LaRu2P2 (space group Fmmm, no. 69) by HSE06 -> unit-cell volume (Z = 4) 345.9 Å³
Pb3Sn3S4Se2 (space group P3m1, no. 156) by r²SCAN+SOC (remark: doubtful: the cells may differ in a second way, such as a distortion that only some of them made, so their differences needn't come from the stated change) -> unit-cell volume (Z = 1) 320.4 Å³
RbLi3O2 (space group C2/m, no. 12) by r2SCAN -> unit-cell volume 285.8 Å³, number of formula units Z 4
AlIn2N2P (space group P3m1, no. 156) by r2SCAN -> unit-cell volume (Z = 1) 99.66 Å³
WMo (space group R-3m, no. 166) by vdW-DF2 -> unit-cell volume (hexagonal axes) 405.7 Å³, number of formula units Z 12
Zn3SnSi2O9 (space group C2, no. 5) by r2SCAN -> unit-cell volume (30 atoms) 422.8 Å³
Ba2SnS4 (space group Ama2, no. 40) by MACE-MPA-0 (machine-learned potential) -> unit-cell volume (Z = 4) 881.6 Å³, volume per atom 31.49 Å³
TbBi2O4I (space group P4/mmm) by PBE -> unit-cell volume 152.6 Å³, number of atoms in the cell 8
Na2Mo2O7 (space group P-1, no. 2) by PBE0-1/3 -> unit-cell volume (Z = 2) 314.3 Å³, volume per atom 14.28 Å³
Ag4Zn3Al2 (space group P-1, no. 2) by r2SCAN -> unit-cell volume 141.2 Å³, number of atoms in the cell 9, volume per atom 15.69 Å³
BiSCl (space group Pnma, no. 62) by r2SCAN -> unit-cell volume (12 atoms) 336.4 Å³, volume per atom 28.03 Å³
ZnAl2SiN4 (space group Pm, no. 6) by r2SCAN -> unit-cell volume 83.07 Å³, number of atoms in the cell 8